{"compound": "PdPt3In2Te6", "space_group": "#164", "method": "r2SCAN+rVV10", "Fermi-level density of states g(EF) in the presence of SOC [per eV per atom]": 0.34}
{"compound": "TaPt2", "space_group": "#63", "method": "r2SCAN", "Fermi-level density of states g(EF) in the presence of SOC [per eV per atom]": 0.36, "cohesive energy with SOC [eV/atom]": 6.73}
{"compound": "NiVTe2", "space_group": "#53", "method": "r2SCAN+rVV10", "Fermi-level density of states g(EF) in the presence of SOC [per eV per atom]": 0.22}
{"compound": "Ra3Tc2O9", "space_group": "#166", "method": "r2SCAN", "Fermi-level density of states g(EF) in the presence of SOC [per eV per atom]": 0.31}
{"compound": "HgSnSe", "space_group": "#156", "method": "r2SCAN+rVV10", "Fermi-level density of states g(EF) in the presence of SOC [per eV per atom]": 0.15}
{"compound": "Hf2VAl3", "space_group": "#166", "method": "r2SCAN", "Fermi-level density of states g(EF) in the presence of SOC [per eV per atom]": 0.28, "cohesive energy with SOC [eV/atom]": 5.06}
{"compound": "CeYBiO2", "space_group": "#107", "method": "r2SCAN", "Fermi-level density of states g(EF) in the presence of SOC [per eV per atom]": 0.49}
{"compound": "GaZr2Te4", "space_group": "P2/m", "method": "r2SCAN+rVV10", "Fermi-level density of states g(EF) in the presence of SOC [per eV per atom]": 0.42}
{"compound": "Y4PtTe2Se", "space_group": "#10", "method": "r2SCAN+rVV10", "Fermi-level density of states g(EF) in the presence of SOC [per eV per atom]": 0.49}
{"compound": "Ag2AuTe2", "space_group": "#12", "method": "r2SCAN+rVV10", "Fermi-level density of states g(EF) in the presence of SOC [per eV per atom]": 0.31}
{"compound": "YbOs2Si2", "space_group": "#139", "method": "r2SCAN", "Fermi-level density of states g(EF) in the presence of SOC [per eV per atom]": 1.52}
{"compound": "TaW3Mo8", "space_group": "#65", "method": "r2SCAN", "Fermi-level density of states g(EF) in the presence of SOC [per eV per atom]": 0.45}
{"compound": "BaSrAu2Ga2", "space_group": "#164", "method": "r2SCAN", "Fermi-level density of states g(EF) in the presence of SOC [per eV per atom]": 0.81}
{"compound": "La5GaTe4", "space_group": "I4/m", "method": "r2SCAN+rVV10", "Fermi-level density of states g(EF) in the presence of SOC [per eV per atom]": 0.44}
{"compound": "TaNiPt", "space_group": "#40", "method": "r2SCAN", "Fermi-level density of states g(EF) in the presence of SOC [per eV per atom]": 0.39, "cohesive energy with SOC [eV/atom]": 6.33}
{"compound": "URh2Si2", "space_group": "#139", "method": "r2SCAN", "Fermi-level density of states g(EF) in the presence of SOC [per eV per atom]": 0.61}
{"compound": "ThHg3", "space_group": "#194", "method": "r2SCAN", "Fermi-level density of states g(EF) in the presence of SOC [per eV per atom]": 0.54}
{"compound": "RuIrZn6", "space_group": "#25", "method": "r2SCAN", "Fermi-level density of states g(EF) in the presence of SOC [per eV per atom]": 0.29, "cohesive energy with SOC [eV/atom]": 2.86}
{"compound": "Zr6Sn2P", "space_group": "P-62m", "method": "r2SCAN", "Fermi-level density of states g(EF) in the presence of SOC [per eV per atom]": 0.32}
{"compound": "Ta4Pt5Zn", "space_group": "P4/mmm", "method": "r2SCAN", "Fermi-level density of states g(EF) in the presence of SOC [per eV per atom]": 0.37, "cohesive energy with SOC [eV/atom]": 6.41}
{"compound": "Pt6AuAl", "space_group": "#123", "method": "r2SCAN", "Fermi-level density of states g(EF) in the presence of SOC [per eV per atom]": 0.93}
{"compound": "TaNbRhAu", "space_group": "#99", "method": "r2SCAN", "Fermi-level density of states g(EF) in the presence of SOC [per eV per atom]": 0.66}
{"compound": "Sr2Pd4Sn3As", "space_group": "#115", "method": "r2SCAN", "Fermi-level density of states g(EF) in the presence of SOC [per eV per atom]": 0.44}
{"compound": "Ta2VW5", "space_group": "#139", "method": "r2SCAN", "Fermi-level density of states g(EF) in the presence of SOC [per eV per atom]": 0.46, "cohesive energy with SOC [eV/atom]": 7.27}
{"compound": "Sr3Ag2Au9", "space_group": "Immm", "method": "r2SCAN", "Fermi-level density of states g(EF) in the presence of SOC [per eV per atom]": 0.26}
{"compound": "Y3Te4", "space_group": "#12", "method": "r2SCAN+rVV10", "Fermi-level density of states g(EF) in the presence of SOC [per eV per atom]": 0.31}
{"compound": "Pd7SnSi2", "space_group": "#139", "method": "r2SCAN", "Fermi-level density of states g(EF) in the presence of SOC [per eV per atom]": 0.30}
{"compound": "Cu6MnTaTe8", "space_group": "#115", "method": "r2SCAN+rVV10", "Fermi-level density of states g(EF) in the presence of SOC [per eV per atom]": 0.20}
{"compound": "Y3Au2Ga4", "space_group": "#12", "method": "r2SCAN", "Fermi-level density of states g(EF) in the presence of SOC [per eV per atom]": 0.32}
{"compound": "La2SnBi5", "space_group": "Cmmm", "method": "r2SCAN+rVV10", "Fermi-level density of states g(EF) in the presence of SOC [per eV per atom]": 0.64}
{"compound": "SrCoIrAs2", "space_group": "#119", "method": "r2SCAN", "Fermi-level density of states g(EF) in the presence of SOC [per eV per atom]": 0.45}
{"compound": "Ti4Ta2Al3N3", "space_group": "#15", "method": "r2SCAN", "Fermi-level density of states g(EF) in the presence of SOC [per eV per atom]": 0.30, "cohesive energy with SOC [eV/atom]": 6.02}